Simulation summary

Within r2SCAN+rVV10, InTl₂RbBr₆ [R-3] is found to have an E above hull of 49 meV atom⁻¹, a cohesive energy of the solid of 2.87 eV/atom, a crystal density of 4.97 g/cm³ and a formation enthalpy with spin-orbit coupling of -1.127 eV/atom.

Within GGA-PBEsol, GaAlCo₂Rh₂Mn₂ [P-4m2] ((2+2) SL) is found to have a volume per atom of 12.3 Å^3/atom.

Pa₂CeK₂Se₆ [C2/m] was studied in r2SCAN+rVV10, where its calculated bandgap energy equals 0.00 eV.

Tl2HfI5Cl [I4mm] was studied in r2SCAN+rVV10 shifted to the HSE06 gap, where its calculated absorption onset energy minus bandgap equals 0.40 eV, its energy at which direct absorption first reaches 10 per micrometre equals 3.33 eV, its direct optical absorption coefficient α at λ = 589 nm equals 0.00 per μm and its limiting efficiency of a 0.5-micrometre-thick solar cell based on the direct absorption spectrum equals 5.3 %.

Electron transport in Nd₂O₂(CN₂) (neodymium dioxymonocyanamide) [P-3m1] was studied in r2SCAN+SOC, where its Seebeck coefficient at 900 K and a carrier concentration of 1e+18 cm⁻³ equals -745 μV/K, its Seebeck coefficient at 900 K and a carrier concentration of 1e+19 cm⁻³ equals -546 μV/K, its Seebeck coefficient at 900 K and a carrier concentration of 1e+20 cm⁻³ equals -349 μV/K and its Seebeck coefficient at 900 K and a carrier concentration of 1e+21 cm⁻³ equals -156 μV/K.

Dy on Sn's site in TiSn3O8 [Immm] (site 2b at 0 0.5 0.5, in the growth that favours it most) was studied in r2SCAN with HSE06 band edges (remark: further charges may be stable), where its E_form (EF at midgap) equals 1.21 eV.

ZnSiF₆ (zinc hexafluorosilicate) [R-3] was studied in r2SCAN shifted to the HSE06 gap, where its long-wavelength index of refraction equals 1.42, its high-frequency dielectric constant equals 2.01, its optical constant n at 589 nm equals 1.42, its zero-frequency electronic birefringence Δn(0) equals 0.000, its birefringence (λ = 589 nm) equals 0.000 and its Abbe number Vd equals 130.

Within HSE, F on S's site in WMoS4 [P-6m2] (site 2g at 0 0 0.38) is found to have a transition level ε(+1/0) measured from the VBM of 0.38 eV and a donor ionization energy (+1/0) of 0.99 eV.

Within GGA-PBEsol, CuLuO₂ [R-3m] (remark: without LO-TO splitting) is found to have an ω_max(Γ) of 685 cm^-1.

Ga3AsSe3 [Cm] was studied in r2SCAN+rVV10 and r2SCAN, where its single-crystal elastic constant C11 equals 98.0 GPa, its single-crystal elastic constant C12 equals 13.2 GPa, its single-crystal elastic constant C13 equals 22.0 GPa, its single-crystal elastic constant C22 equals 110 GPa, its single-crystal elastic constant C23 equals 28.5 GPa and its single-crystal elastic constant C33 equals 88.1 GPa.

Zn₀.₇₉Si₀.₂₁O₁.₂₁ glass was studied in r2SCAN+rVV10 (remark: a learned potential made the glass), where its average O Born effective charge Z* equals -1.89 e, its average Si Born effective charge Z* equals 3.15 e and its average Zn Born effective charge Z* equals 2.06 e.

Zr2Fe3Ru [P63/mmc] was studied in r²SCAN, where its calculated bandgap energy equals 0.00 eV.

Within r2SCAN+rVV10, PtNiS₄ [P2/m] is found to have a vibrational free energy at 50 K of 48 meV atom⁻¹, a vibrational free energy at 100 K of 46 meV atom⁻¹, a vibrational free energy at 200 K of 34 meV atom⁻¹, a vibrational free energy at 298 K of 14 meV atom⁻¹, a vibrational free energy at 600 K of -89 meV atom⁻¹ and a vibrational free energy at 1000 K of -284 meV atom⁻¹.

Within r²SCAN, Cu₂SrP₂ [P4/nmm] is found to have a reflectance (λ = 450 nm) of 34 %, a reflectance (λ = 550 nm) of 24 %, a reflectance (λ = 633 nm) of 37 % and a reflectance (λ = 650 nm) of 39 %.

indium monoselenide (0001) (P-6m2) on orthorhombic aluminum titanate (010) was studied in r2SCAN+rVV10 with HSE06 band edges, where its band offset VBM(film) − VBM(substrate) equals 3.40 eV and its band offset CBM(film) − CBM(substrate) equals -0.22 eV.

Within MACE-MPA-0 (machine-learned potential), CoRuCaSi₂ [I-4m2] is found to have an arithmetic mean of the Voigt and Reuss shear moduli of 60.89 GPa, a modulus of elasticity (Hill average) of 153.3 GPa, an elastic stiffness c11 of 184.7 GPa, an elastic stiffness c12 of 80.09 GPa, an elastic stiffness c13 of 68.65 GPa and an elastic stiffness c33 of 154.7 GPa.

Within r2SCAN with HSE06 band edges, Sm on Cd's site in Cd2GeSiP4 [I-4] (site 2c at 0 0.5 0.25) is found to have a zero-phonon line energy E_ZPL for capture of a hole by the defect with charge 0 of 1.72 eV, a reorganisation energy λ for hole capture by a centre of charge 0 of 0.15 eV, an average phonon energy for hole capture in charge state 0 of 25 meV, a classical barrier for nonradiative hole capture in charge state 0 of 4.09 eV, a free-to-bound emission peak (radiative hole capture, initial q = 0) of 1.57 eV and an emission linewidth at 300 K for hole capture by the 0 charge state of 0.22 eV.

Within r2SCAN shifted to the HSE06 gap, Ac₂Pb₂O₇ [Fd-3m] is found to have a direct optical absorption coefficient α at λ = 589 nm of 0.011 per μm and a limiting efficiency of a 0.5-micrometre-thick solar cell based on the direct absorption spectrum of 10.2 %.

Within SevenNet-0 (machine-learned potential), Sr₃OS₂ [P-3m1] (remark: without LO-TO splitting) is found to have an ω_max(Γ) of 299 cm^-1.

Within r2SCAN+rVV10 with HSE06 band edges, silicon carbide (111)A (F-43m) on cubic boron phosphide (111)B, fit 4 (remark: not checked against measurements) is found to have a band offset VBM(film) − VBM(substrate) of -1.20 eV and a band offset CBM(film) − CBM(substrate) of -0.93 eV.

Al₄Sc₃YO₁₂ [Pm] was studied in r²SCAN, where its bulk modulus K equals 224 GPa.

amorphous Co67Ta18Si15 was studied in r²SCAN (remark: a learned potential made the glass; some cells are partly ordered), where its cv (harmonic, 100 K) equals 0.177 kJ/(kg K), its cv (harmonic, 150 K) equals 0.236 kJ/(kg K), its cv (harmonic, 200 K) equals 0.268 kJ/(kg K), its cv (harmonic, 250 K) equals 0.286 kJ/(kg K), its cv (harmonic, 300 K) equals 0.297 kJ/(kg K) and its cv (harmonic, 400 K) equals 0.309 kJ/(kg K).

Substitutional Te complexed with N at an interstitial site in diamond cubic silicon was studied in HSE (remark: shallow levels aren't counted), where its sole stable charge state q equals 1 e.

Within r2SCAN+U, CaMnSiO4 [Pnma] (at 600 K) is found to have a cubic-to-harmonic force ratio in percent at classical thermal displacements of 20, a Γ_4ph as a percentage of Γ_total for heat-carrying phonons of 12 and a percentage contribution of tunneling to thermal conductivity of 22.